Crystal	Symmetry	Method	Remark	Result
amorphous silicon lanthanum hafnium oxide (La/(Si+La+Hf) = 0.3, Hf/(Si+La+Hf) = 0.17)	-	r2SCAN+rVV10	a learned potential made the glass	density ρ 4.780 g cm⁻³; Young's modulus of elasticity 78.382 GPa; cation coordination number (mean) 5.280; bond length (mean) 2.076 Å; formation energy per atom -3.358 eV/atom
Na2CaBr4	C2/m	PET-OMat-S (machine-learned potential)	-	formation enthalpy -1.88 eV/atom